Calculated properties

triclinic Eu₃AuO₆ (P-1, no. 2) | PBEsol+U | static dielectric constant: 16.8
BeHgMg2S4 (R3m) | DFT (PBEsol) (remark: doubtful) | static dielectric constant: 10.0
MgZn4SeTe4 (R3m) | DFT (PBEsol) (remark: doubtful) | static dielectric constant: 10.9
cubic baria (BaO) (F-43m, no. 216) | DFT (PBEsol) | static dielectric constant: 9.5 [lab value: BaO (Fm-3m): static permittivity 34 (298 K)]
monoclinic Lu₂MoO₆ (C2/c, no. 15) | HSE06 hybrid DFT | static dielectric constant: 17.9
GeF3 (Fm-3m) | DFT (PBEsol) | static dielectric constant: 17.5
triclinic C₈H₁₀CoN₄O₆S₂ (P-1, no. 2) | r2SCAN+rVV10 and HSE06 | static dielectric constant: 5.5
ScNbIr2Sb2 (Pmn21) | r2SCAN meta-GGA | static dielectric constant: 22.9
ZnRhF5 (C2/c) | r2SCAN meta-GGA | static dielectric constant: 8.5
tetragonal CaSnAs₂ (I-42d, no. 122) | r2SCAN+D3(BJ)-ATM (remark: doubtful) | static dielectric constant: 16.2
orthorhombic Mg₂CdSeS₂ (Cmc2₁, no. 36) | r2SCAN and r2SCAN+rVV10 | static dielectric constant: 7.3
monoclinic AgInSe₂O₈ (C2/m, no. 12) | DFT (PBEsol) (remark: doubtful) | static dielectric constant: 9.4
nickelaustinite (CaNi(AsO₄)(OH)) | r2SCAN+U and HSE06 | static dielectric constant: 8.7
rhombohedral Cs₃(B₁₂H₁₂)Cl (R-3m, no. 166) | r2SCAN meta-GGA | static dielectric constant: 5.5
Tm6ReO12 (R-3) | r2SCAN and HSE06 | static dielectric constant: 19.7
monoclinic La₂GeS₅ (P2₁/c, no. 14) | r2SCAN meta-GGA | static dielectric constant: 15.6
tetragonal NaBaCdGaS₄ (I-4, no. 82) | r2SCAN meta-GGA | static dielectric constant: 10.9
NaTa3O8 (Ibam) | r2SCAN meta-GGA | static dielectric constant: 42.4
tetragonal barium tungsten oxide | BLYP | static dielectric constant: 9.8 [lab value: static permittivity 8 (ceramic, microwave frequency)]
Sr2TaNbO7 (Cm) | r2SCAN meta-GGA | static dielectric constant: 11.0
orthorhombic zirconium(IV) fluoride (ZrF₄) (Fddd, no. 70), constrained to the PtF₄ lattice | r2SCAN meta-GGA | static dielectric constant: 11.4
CdSe (P63mc) | r2SCAN and r2SCAN+rVV10 | static dielectric constant: 9.7 [lab value: CdSe (hexagonal, P63mc): static permittivity 10.2]
Sr2Ca4Te5Se (C2/m) | r2SCAN meta-GGA | static dielectric constant: 11.7
rhombohedral Li₈IrO₆ (R-3, no. 148) | PBEsol+U | static dielectric constant: 11.9